First-principles data

| Compound | Space group | Method | Remark | Result |
|---|---|---|---|---|
| orthorhombic AlLaPt2 | Pnma, No. 62 | r2SCAN meta-GGA | - | cell volume (Z = 4) 318.7 Å³; volume per atom 19.92 Å³ |
| orthorhombic As2In3P | C222_1, No. 20 | DFT (PBEsol) | - | cell volume V 650.6 Å³; number of formula units Z 4 |
| monoclinic O8Si3Sn | C2, No. 5 | rigid-ion Morse (force field) | - | unit cell volume 354.5 Å³; number of atoms in the cell 24 |
| monoclinic In2K2O6Pt | C2/m, No. 12 | r2SCAN meta-GGA | - | cell volume V 332.6 Å³; number of atoms in the cell 22 |
| orthorhombic AgFe2SbTe4 | Ama2, No. 40 | r2SCAN meta-GGA | not the ground state | volume of the conventional unit cell 1032 Å³; number of formula units Z 4 |
| cubic Au2PdSn | Fm-3m, No. 225 | rSCAN | - | unit cell volume (16 atoms) 287.7 Å³ |
| tetragonal MgNi5Sn | P4/mmm, No. 123 | BLYP | - | unit cell volume (7 atoms) 101.6 Å³ |
| triclinic Ba2GeSiTe6 | P1, No. 1 | r2SCAN meta-GGA | - | cell volume 381.0 Å³; number of atoms in the cell 10 |
| trigonal O3Pr2 | P-3m1, No. 164 | SevenNet-0 (machine-learned potential) | - | volume of the unit cell 80.71 Å³; number of formula units Z 1; volume per atom 16.14 Å³ |
| tetragonal Pb3S6Sn2Zn | P4mm, No. 99 | DFT (PBEsol) | - | unit cell volume (Z = 1) 286.0 Å³; volume per atom 23.84 Å³ |
| rhombohedral O8Si3Zr | R3m, No. 160 | rigid-ion Morse (force field) | - | volume of the unit cell (hexagonal axes) 736.6 Å³; number of atoms in the cell 36 |
| YCu | Pm-3m | SevenNet-l3i5 (machine-learned potential) | - | volume of the unit cell (Z = 1) 42.08 Å³; volume per atom 21.04 Å³ |
| hexagonal AlC3Mo2Nb2 | P6_3/mmc, No. 194 | DFT-LDA | - | cell volume V (Z = 2) 192.6 Å³; volume per atom 12.04 Å³ |
| cubic HgSe4Zn3 | P-43m, No. 215 | DFT (PBEsol) | - | conventional cell volume 190.7 Å³; number of formula units Z 1 |
| cubic MoNiSi | F-43m, No. 216 | MACE-MPA-0 (machine-learned potential) | - | unit-cell volume (12 atoms) 175.0 Å³ |
| tetragonal Li2S4SnZn | I-42m, No. 121 | PET-OMAD-S (machine-learned potential) | - | unit cell volume 331.7 Å³; number of formula units Z 2; volume per atom 20.73 Å³ |
| Sr2SeTe | R3m | r2SCAN meta-GGA | - | unit-cell volume (hexagonal axes) 414.1 Å³; number of atoms in the cell 12; volume per atom 34.51 Å³ |
| PtTe2 | P-3m1 | MACE-MPA-0 (machine-learned potential) | - | volume of the conventional unit cell 78.31 Å³; number of formula units Z 1 |
| monoclinic As4Hf2NiPd3Ti | Pm, No. 6 | r2SCAN meta-GGA | - | unit cell volume (Z = 1) 186.9 Å³ |
| hexagonal IrRu | P-6m2, No. 187 | PET-MAD-S 1.6 (machine-learned potential) | - | cell volume V 27.87 Å³; number of formula units Z 1 |
| Ag2Ti2SiGe | Pmn21 | DFT (PBEsol) | - | unit-cell volume 189.8 Å³; number of formula units Z 2 |
| rhombohedral O3ScTi | R3c, No. 161 | SevenNet-l3i5 (machine-learned potential) | - | unit cell volume (hexagonal axes, 30 atoms) 338.4 Å³ |
| In4AuSb5 | R3m | HISS | - | volume of the unit cell (hexagonal axes, Z = 3) 995.0 Å³; volume per atom 33.17 Å³ |
| triclinic GeSSi | P-1, No. 2 | r2SCAN+rVV10 | - | volume of the unit cell 1743 Å³; number of formula units Z 26 |
| monoclinic HgO4Sr2Zn | P2/m, No. 10 | MACE-MPA-0+D3(BJ) (machine-learned potential) | - | unit-cell volume 158.4 Å³; number of atoms in the cell 8 |
| spinel CdSe4Y2 | - | r2SCAN+rVV10 | - | unit-cell volume 1594 Å³; number of formula units Z 8; volume per atom 28.46 Å³ |
| tetragonal Ge4Li3Rh8Zn | I4/mmm, No. 139 | MACE-MPA-0 (machine-learned potential) | - | cell volume V (32 atoms) 428.0 Å³; volume per atom 13.38 Å³ |
| cubic CrPt12V3 | Im-3m, No. 229 | r2SCAN meta-GGA | - | unit-cell volume 473.2 Å³; number of atoms in the cell 32 |
| monoclinic FeGe2ScZr | C2/m, No. 12 | r2SCAN meta-GGA | - | unit-cell volume 336.3 Å³; number of atoms in the cell 20 |
| monoclinic S5SeW3 | Cm, No. 8 | HSE06+D3 | - | volume of the conventional unit cell (18 atoms) 308.5 Å³ |
| hexagonal CaCdSb | P-62m, No. 189 | PET-OMat-S (machine-learned potential) | - | volume of the unit cell (Z = 3) 256.9 Å³ |
| tetragonal Si2Ta | I4/mmm, No. 139 | DFT (PBE) | - | unit cell volume (Z = 2) 88.43 Å³ |